r²SCAN+rVV10 predicts that AgIBr5 [P-1] has a unit cell volume (Z = 2) of 474.9 Å³.
DFT-PBEsol gives Al6RhIr [C2/m, monoclinic] a unit cell volume (Z = 4) of 486.2 Å³.
revPBE+D3 gives Nb2CuTl3Se12 [P21/c, monoclinic] (remark: D3 may have made this false) a unit cell volume of 1889 Å³ and a number of formula units Z of 4.
DFT-r2SCAN predicts that Hf2CAl [Imm2, orthorhombic] has a unit cell volume (8 atoms) of 123.8 Å³.
DFT-r2SCAN predicts that Ga2ZrTeO8 [P2] has a unit cell volume of 129.0 Å³ and a number of formula units Z of 1.
DFT-r2SCAN gives Zn9Au2Sr3 [Immm, orthorhombic] a unit cell volume of 560.3 Å³ and a number of atoms in the cell of 28.
MACE-MPA-0 (machine-learned potential) predicts that Li4H3O3I [P21/m, monoclinic] has a unit cell volume of 317.0 Å³ and a number of atoms in the cell of 22.
DFT (LDA) gives In7Ni4Sb [R3m, rhombohedral] a unit cell volume (hexagonal axes) of 674.3 Å³ and a number of atoms in the cell of 36.